{"formula": "ordered Hf0.5Zr0.5Al3", "sg": "I4mm, #107", "case": "spin-orbit: if heavy", "xc": "Ziman's formula (on r2SCAN's electron-phonon coupling, with PBEsol's spin-orbit correction)", "temperature coefficient of the phonon-limited resistivity at room temperature (r2SCAN, with any spin-orbit correction) [% per K]": 0.397}
{"formula": "Pt3Ag4", "sg": "R-3m", "case": "spin-orbit: if heavy", "xc": "Ziman's formula (on r2SCAN's electron-phonon coupling, with PBEsol's spin-orbit correction)", "temperature coefficient of the phonon-limited resistivity at room temperature (r2SCAN, with any spin-orbit correction) [% per K]": 0.349}